Calculated properties

HSE predicts that S on As's site next to Te on As's site in zinc-blende GaAs (F-43m) (remark: the host may rearrange around S_As–Te_As(0); shallow levels aren't counted) has a most negative thermodynamically stable charge state of 0 e.
HSE predicts that the F$_\text{O}$–Ge$_\text{Y}$ center in cubic Y$_2$O$_3$ (Ia$\bar{3}$) (remark: some electrons of F_O–Ge_Y(-4) may be the host's own; the host may rearrange around F_O–Ge_Y(-4); shallow levels aren't counted) has a most negative thermodynamically stable charge state of -4 e.
HSE gives a vacancy of O next to a vacancy of O in α-quartz SiO2 (P3221) (remark: shallow levels aren't counted) a most negative thermodynamically stable charge state of -1 e.
HSE gives Bi on Ge's site next to interstitial O in diamond-cubic Ge (Fd-3m) (remark: the host may rearrange around Bi_Ge–O_i(-1); shallow levels aren't counted) a most negative thermodynamically stable charge state of -1 e.
HSE gives the Ga$_\text{Zr}$–Nb$_\text{Zr}$ center in monoclinic ZrO$_2$ (P2$_1$/c) (remark: shallow levels aren't counted) a most negative thermodynamically stable charge state of -2 e.
HSE gives the Ge$_\text{La}$–Y$_\text{La}$ center in hexagonal La$_2$O$_3$ (remark: the host may rearrange around Ge_La–Y_La(-3); shallow levels aren't counted) a most negative thermodynamically stable charge state of -3 e.
HSE gives the Si$_\text{Al}$–Zr$_\text{Al}$ center in α-Al$_2$O$_3$ (remark: some electrons of Si_Al–Zr_Al(-4) may be the host's own; shallow levels aren't counted) a most negative thermodynamically stable charge state of -4 e.
HSE gives the Al$_\text{Ga}$–N$_\text{O}$ center in ZnGaInO$_4$ (P2/m) (chemically ordered alloy) (remark: shallow levels aren't counted) a most negative thermodynamically stable charge state of -1 e.
HSE gives the V$_\text{O}$–V$_\text{Si}$ center in zircon (ZrSiO$_4$) (remark: v_O–v_Si can rearrange into a lower defect; shallow levels aren't counted) a most negative thermodynamically stable charge state of -3 e.